First-principles data

ordered ZnTe0.25S0.75 (#121)
functional: r2SCAN+rVV10
conventional cell volume (16 atoms): 341.1 Å³
volume per atom: 21.32 Å³

Ta2CrC3 (Immm)
functional: GGA-PBE
conventional cell volume (12 atoms): 127.6 Å³
volume per atom: 10.63 Å³

MoReS2Te2 (#187)
functional: PBE+D3(BJ)
conventional cell volume: 123.8 Å³
number of atoms in the cell: 6

La4NiPd2Pt (#25)
functional: r²SCAN
conventional cell volume (Z = 1): 198.8 Å³
volume per atom: 24.85 Å³

AgCuRhSi (#216)
functional: GGA-PBEsol
conventional cell volume (16 atoms): 212.9 Å³

Ag2AuCu4In2 (#12)
functional: PET-OMat-S (machine-learned potential)
conventional cell volume: 290.0 Å³
number of atoms in the cell: 18
volume per atom: 16.11 Å³

Tl3LaCu2Te4 (C2/m)
functional: r2SCAN+rVV10
conventional cell volume (20 atoms): 630.4 Å³
volume per atom: 31.52 Å³

c-BN
functional: PET-OMat-S (machine-learned potential)
conventional cell volume: 47.56 Å³
number of atoms in the cell: 8

CuMg2 (#70)
functional: r²SCAN
conventional cell volume (48 atoms): 847.2 Å³

Pd3Au3Hg2Cd5 (C2/m)
functional: r²SCAN
conventional cell volume (Z = 4): 962.0 Å³

Cd2Sb2Sr (#164)
functional: r2SCAN+D4
conventional cell volume: 151.8 Å³
number of formula units Z: 1

Cr3Mg2Te8V (#166)
functional: r2SCAN+rVV10
conventional cell volume (hexagonal axes, 42 atoms): 1166 Å³

B2 TiRu (Pm-3m)
functional: r²SCAN
conventional cell volume (2 atoms): 28.93 Å³
volume per atom: 14.46 Å³

H2O2Sr (#186)
functional: r2SCAN+rVV10
conventional cell volume (10 atoms): 111.9 Å³

GaN5Zr3 (#8)
functional: r²SCAN
conventional cell volume (144 atoms): 1755 Å³
volume per atom: 12.19 Å³

ordered Hf0.5Ti1.5Pd (#99)
functional: r2SCAN+rVV10
conventional cell volume (6 atoms): 99.62 Å³

ordered Hf0.5Ti0.5Au5Zn4 (#139)
functional: MACE-MPA-0 (machine-learned potential)
conventional cell volume: 665.8 Å³
number of atoms in the cell: 40
volume per atom: 16.65 Å³

GeInLa (#12)
functional: GGA-PBEsol
conventional cell volume: 297.7 Å³
number of atoms in the cell: 12
volume per atom: 24.81 Å³

CoNb6Pt (#200)
functional: r²SCAN
conventional cell volume: 134.5 Å³
number of formula units Z: 1

C2Cr2MoN (#166)
functional: GGA-PBE
conventional cell volume (hexagonal axes, Z = 3): 161.1 Å³
volume per atom: 8.950 Å³

L12 NbZn3
functional: r²SCAN
conventional cell volume: 59.80 Å³
number of formula units Z: 1

La6RuSi3 (#71)
functional: r²SCAN
conventional cell volume: 1112 Å³
number of formula units Z: 4

AuCdI3 (#12)
functional: r2SCAN+D3(BJ)
conventional cell volume: 697.3 Å³
number of atoms in the cell: 20

Cs3O4Rb (#25)
functional: r2SCAN+rVV10
conventional cell volume: 196.2 Å³
number of formula units Z: 1

Sc2Ti4O9 (P-3c1)
functional: r²SCAN
conventional cell volume: 325.2 Å³
number of atoms in the cell: 30
volume per atom: 10.84 Å³

AsFe2PSr (#107)
functional: GGA-PBEsol
conventional cell volume: 165.3 Å³
number of formula units Z: 2

Al3GaIn2Sb6 (#8)
functional: PET-MAD-S 1.6 (machine-learned potential)
conventional cell volume: 747.1 Å³
number of atoms in the cell: 24

SnHfMoS6 (P3m1)
functional: r2SCAN+rVV10
conventional cell volume (Z = 1): 189.4 Å³

As2MgSr2 (#36)
functional: r²SCAN
conventional cell volume (20 atoms): 577.3 Å³

AgAl4Ni2Rh (#123)
functional: HISS+SOC
conventional cell volume: 105.0 Å³
number of atoms in the cell: 8
volume per atom: 13.12 Å³

LiRh (#187)
functional: MACE-MPA-0 (machine-learned potential)
conventional cell volume: 26.76 Å³
number of atoms in the cell: 2

CaSe (#194)
functional: r²SCAN
conventional cell volume: 105.9 Å³
number of atoms in the cell: 4